DFT results

| compound | space group | theory | result |
|---|---|---|---|
| CuAuTeSe3 | P21/m | r2SCAN | Cu 3d orbital occupancy per atom 9.7; centre of gravity of the occupied Cu 3d states with respect to the Fermi energy -2.37 eV; Au 5d orbital occupancy per atom 9.5; centre of gravity of the occupied Au 5d states with respect to the Fermi energy -4.89 eV; Te 5s orbital occupancy per atom 1.9; centre of gravity of the occupied Te 5s states with respect to the Fermi energy -11.38 eV |
| Mg2MnPt9 | P4/mmm | r2SCAN | Mn 3d orbital occupancy per atom 5.5; centre of gravity of the occupied Mn 3d states with respect to the Fermi energy -2.92 eV; Pt 5d orbital occupancy per atom 9.0; centre of gravity of the occupied Pt 5d states with respect to the Fermi energy -3.40 eV |
| LaNi2Ge3 | I4/mmm | r2SCAN | Ge 4s orbital occupancy per atom 1.4; centre of gravity of the occupied Ge 4s states with respect to the Fermi energy -8.76 eV; Ge 4p orbital occupancy per atom 2.8; centre of gravity of the occupied Ge 4p states with respect to the Fermi energy -3.26 eV |
| C3H5N5O2 | C2/c | r2SCAN+rVV10 | N 2p orbital occupancy per atom 3.4; N 2p-band center vs. VBM (occupied states) -5.09 eV |